PbCaK₂O₄ [P2/m, No. 10] was studied in PBEsol, where its unit cell volume (Z = 1) equals 124.5 Å³ and its volume per atom equals 15.56 Å³.
Within r2SCAN, LaSBr [P2₁/c, No. 14] is found to have a unit cell volume (12 atoms) of 361.4 Å³.
AlPt₁₂Fe₃ [P4/mmm, No. 123] was studied in PET-OMat-S (machine-learned potential) (remark: not the ground state), where its unit cell volume (Z = 1) equals 238.9 Å³.
Within vdW-DF2, rhombohedral BiBaO₃ [R3̄, No. 148] is found to have a unit cell volume (hexagonal axes) of 542.3 Å³ and a number of atoms in the cell of 30.
CdTe [P6₂22, No. 180] was studied in r2SCAN, where its unit cell volume equals 189.2 Å³ and its number of formula units Z equals 3.
AlSc₂YS₆ [R3, No. 146] was studied in r2SCAN, where its unit cell volume (hexagonal axes) equals 635.7 Å³ and its number of atoms in the cell equals 30.
Within PET-OMat-S (machine-learned potential), NbZrN₂ [P6̄m2, No. 187] is found to have a unit cell volume of 45.83 Å³, a number of atoms in the cell of 4 and a volume per atom of 11.46 Å³.
MgNi [P4/mmm] was studied in PET-OMat-S (machine-learned potential) (remark: doubtful: it relaxed to a cell whose proportions differ from the given one's by over 8%), where its unit cell volume equals 27.98 Å³ and its number of atoms in the cell equals 2.
Within LDA, Zr₃Te₂Se [R32, No. 155] is found to have a unit cell volume (hexagonal axes) of 390.8 Å³ and a number of formula units Z of 3.
perovskite MgKF₃ was studied in LDA, where its unit cell volume (5 atoms) equals 59.70 Å³ and its volume per atom equals 11.94 Å³.
Within revTPSS, Cu₄KAsS₄ [P2₁, No. 4] is found to have a unit cell volume (20 atoms) of 379.6 Å³.
Within PBEsol, Pb₃Si₃C₂ [P3m1, No. 156] is found to have a unit cell volume of 150.1 Å³ and a number of atoms in the cell of 8.
Within HSE06+D3, alpha-quartz GeO₂ is found to have a unit cell volume (9 atoms) of 120.5 Å³.
Within LDA, HPbOCl [Pnma, No. 62] is found to have a unit cell volume of 256.9 Å³ and a number of formula units Z of 4.
HfSi₇ [Fm3̄m, No. 225] was studied in PBEsol, where its unit cell volume equals 471.3 Å³ and its number of atoms in the cell equals 32.
Within optPBE-vdW, Zn₄HfSc₃ [P4/mmm, No. 123] is found to have a unit cell volume of 149.0 Å³, a number of formula units Z of 1 and a volume per atom of 18.63 Å³.